{"formula": "hexagonal vanadium sulfide VS₂", "sg": "P6̄m2, #187", "xc": "HSE06", "calculated layer band gap [eV]": 0.93}
{"formula": "monoclinic Y₂₀Si₁₂C", "sg": "P2/m, #10", "xc": "r²SCAN", "electrons outside the atoms per formula unit": 0.77}
{"formula": "rhombohedral MgSc₂GeO₆", "sg": "R3̄, #148", "xc": "r²SCAN", "electron effective mass [electron masses]": 1.75}
{"formula": "tetragonal hafnium titanium oxide Hf₃TiO₈", "sg": "I4̄2m, #121", "case": "(001) surface plane", "xc": "r2SCAN+rVV10", "surface energy [J/m²]": 1.59}
{"formula": "monoclinic LaIO₅", "sg": "C2/c, #15", "xc": "r²SCAN", "calculated least direct gap with spin-orbit coupling [eV]": 2.16}
{"formula": "monoclinic LiCuCO₃", "sg": "P2₁/c, #14", "case": "Mg_Li, in the growth environment that most promotes this defect", "xc": "r2SCAN with HSE06 band edges", "formation energy with Fermi level in mid gap [eV]": 2.21}
{"formula": "AgSn5", "sg": "Cmmm", "xc": "r²SCAN", "nearest neighbours (Ag–Sn) [Å]": 3.12, "nearest neighbours (Sn–Sn) [Å]": 3.15}
{"formula": "monoclinic Ba₃Si₂As₄", "sg": "C2/c, #15", "case": "S_As, on the 8f position with (x, y, z) = (0.24, 0.43, 0.25)", "xc": "DD-RSH-CAM", "transition level above valence band (+1/0) [eV]": 1.41, "transition level below conduction band (+1/0) [eV]": 0.02}
{"formula": "LaAg2Al5", "sg": "Immm", "xc": "r²SCAN", "remark": "metallic, and in good metals electrons carry most of the heat", "bulk over shear modulus": 1.98, "longitudinal sound speed [km/s]": 5.29, "transverse sound speed [km/s]": 2.91, "mean sound speed [km/s]": 3.24, "Debye temperature [K]": 358, "minimum lattice thermal conductivity [W/(m K)]": 0.85}
{"formula": "KOCN", "sg": "Ima2", "xc": "r²SCAN", "distance to the next valence band [eV]": 0.12}
{"formula": "triclinic BaLaCdNbO₆", "sg": "P1, #1", "xc": "r2SCAN shifted to the HSE06 gap", "refractive index at long wavelengths": 2.10, "electronic permittivity": 4.43, "refractive index at 589 nm": 2.16, "birefringence at long wavelengths": 0.022, "birefringence at 589 nm": 0.022, "Abbe number": 31}
{"formula": "rhombohedral sodium manganese tantalum selenide Na₃Mn₃TaSe₈", "sg": "R3̄m, #166", "xc": "r²SCAN", "site moments (Mn) [μB]": 4.11, "site moments (Ta) [μB]": 0.24}
{"formula": "tetragonal calcium palladium gallium germanide CaPdGaGe₂", "sg": "I4mm, #107", "xc": "r²SCAN", "electrons per atom (filled shells, Pd 4d)": 9.3, "band centre from the Fermi level (filled shells, Pd 4d) [eV]": -3.90, "electrons per atom (filled shells, Ga 4s)": 1.3, "band centre from the Fermi level (filled shells, Ga 4s) [eV]": -6.35, "electrons per atom (filled shells, Ga 4p)": 2.3, "band centre from the Fermi level (filled shells, Ga 4p) [eV]": -3.51}
{"formula": "BiSe2", "sg": "C2/m", "xc": "HSE06+D3", "magnetic moment [μB per atom]": 0.00}
{"formula": "monoclinic thallium strontium bromide Tl₂Sr₃Br₈", "sg": "C2/m, #12", "xc": "r2SCAN+rVV10 shifted to the HSE06 gap", "refractive index at long wavelengths": 1.78, "electronic permittivity": 3.18, "refractive index at 589 nm": 1.83, "birefringence at long wavelengths": 0.015, "birefringence at 589 nm": 0.018, "Abbe number": 26}
{"formula": "monoclinic SrPbGeO₅", "sg": "C2/c, #15", "xc": "HSE06", "calculated least direct gap [eV]": 3.11, "calculated band gap with spin-orbit coupling [eV]": 2.83, "calculated least direct gap with spin-orbit coupling [eV]": 3.13}
{"formula": "antifluorite Mg2Sn", "sg": "Fm-3m", "case": "at 300 K", "xc": "r²SCAN", "cubic forces at classical thermal displacements percent of harmonic": 23, "four phonon percent of heat carrying phonons scattering": 7, "tunnelling percent of conductivity": 2}
{"formula": "trigonal potassium sodium osmium oxide K₃NaOs₂O₈", "sg": "P3̄m1, #164", "case": "189Os Mössbauer spectrum", "xc": "r²SCAN", "isomer shift against a source of ¹⁸⁹Ir (Os) [mm/s]": -1.54}
{"formula": "monoclinic gadolinium indium chloride GdInCl₆", "sg": "C2, #5", "xc": "r2SCAN+rVV10", "site moments (Gd) [μB]": 6.95}
{"formula": "orthorhombic CuPtPSe₂", "sg": "Cmc2₁, #36", "xc": "r²SCAN", "interband onset [eV]": 0.38, "sunlight absorbed by an opaque piece [%]": 55, "daylight through a 10 nm film [%]": 24, "width of hyperbolic range [eV]": 0.00, "mean interband ε2 from 800 to 2500 nm": 12}
{"formula": "cubic BaCaTiSnO₆", "sg": "F4̄3m, #216", "xc": "HSE06", "remark": "doubtful: the cell and its end members may not have kept one structure", "energy of mixing from Ba2TiSnO6 and Ca2TiSnO6 in the Fm-3m structure [meV/atom]": 13.18}
{"formula": "monoclinic potassium lithium uranium telluride K₃LiU₂Te₆", "sg": "C2/m, #12", "xc": "r2SCAN+rVV10", "calculated band gap [eV]": 0.00}
{"formula": "orthorhombic calcium arsenide CaAs₂", "sg": "Pnma, #62", "xc": "r²SCAN", "remark": "metallic, and in good metals electrons carry most of the heat", "bulk over shear modulus": 1.52, "longitudinal sound speed [km/s]": 4.52, "transverse sound speed [km/s]": 2.68, "mean sound speed [km/s]": 2.96, "Debye temperature [K]": 310, "minimum lattice thermal conductivity [W/(m K)]": 0.68}
{"formula": "monoclinic Mg₂Pt₂Zn₃ intermetallic", "sg": "C2/m, #12", "xc": "r²SCAN", "electrons per atom (filled shells, Pt 5d)": 9.5, "band centre from the Fermi level (filled shells, Pt 5d) [eV]": -3.47, "electrons per atom (filled shells, Zn 3d)": 10, "band centre from the Fermi level (filled shells, Zn 3d) [eV]": -7.44}